DFT results

Ca₃AlN₃ [Cmcm, no. 63] by DFT-r2SCAN => hole effective mass along b 0.65 m_0, hole effective mass along [001] 1.1 m_0, m_h* (∥ a) 4.6 m_0
V₃C [Pnma, no. 62] by DFT-r2SCAN => N(E_F) 0.80 per eV per atom
SrPd2Ag [R-3m] by DFT-r2SCAN => Fermi-level DOS projected onto Sr 4d orbitals (per eV per Sr atom) 0.21, Fermi-level DOS projected onto Pd 4d orbitals (per eV per Pd atom) 0.22, Fermi-level DOS projected onto Ag 4d orbitals (per eV per Ag atom) 0.038
ordered Ge₀.₈Sn₀.₂ [C2/m, no. 12] by PET-OMat-S (machine-learned potential) => formation energy per atom 0.03 eV atom⁻¹
PbSbS₂Cl [P2₁/m, no. 11] by r²SCAN+rVV10 => Sb–S nearest-neighbor distance 2.40 Å, Pb–Cl nearest-neighbor distance 2.82 Å
Pd₂MoO₆ [P4₂/mnm, no. 136] by DFT-r2SCAN => main component V_zz of the EFG tensor at Mo -11.6 ×10²¹ V/m², (V_xx − V_yy)/V_zz at the Mo site 0.24, absolute value of eQV_zz/h at the molybdenum nucleus 6.16 MHz, highest NQR transition frequency for Mo 1.83 MHz
sodium antimonite (NaSbO₂) [C2/c, no. 15] by TPSS (remark: doubtful: it includes the strain energy of another functional's geometry) => formation energy per atom -1.56 eV atom⁻¹
In3AlN4 [Cm], at 300 K by DFT-r2SCAN => lattice thermal conductivity 59 W/mK, isotopically pure lattice thermal conductivity 59 W/mK, lattice thermal conductivity of a polycrystal with 100 nm grains 19 W/mK, phonon thermal diffusivity 27 mm²/s, C_V/V 2.17 MJ/(m³ K), mode-heat-capacity-weighted average anharmonic linewidth as a percentage of frequency 0.38
SrPt₂Al₉ [P6/mmm, no. 191] by PET-OMat-S (machine-learned potential) => C44 40.02 GPa, Poisson's ratio (Voigt–Reuss–Hill average) 0.297, aggregate compressional wave velocity V_P 5.114 km s⁻¹, v_t (polycrystal) 2.747 km s⁻¹, Debye temperature from elastic wave velocities 339.8 K
VSn₃O₈ [Immm, no. 71] by DFT-PBEsol => bulk modulus 202 GPa
ordered Ba₀.₅Ca₀.₅Al₂O₄ [Imm2, no. 44], electron carriers by r²SCAN + spin-orbit coupling => thermoelectric power (TEP) at 600 K with doping of 1e+18 per cubic centimetre -472 μV K⁻¹, thermoelectric power (TEP) at 600 K with doping of 1e+19 per cubic centimetre -277 μV K⁻¹, thermoelectric power (TEP) at 600 K with doping of 1e+20 per cubic centimetre -109 μV K⁻¹
Y₄As₃S [I4/mmm, no. 139] by DFT-r2SCAN => N(E_F) 0.21 per eV per atom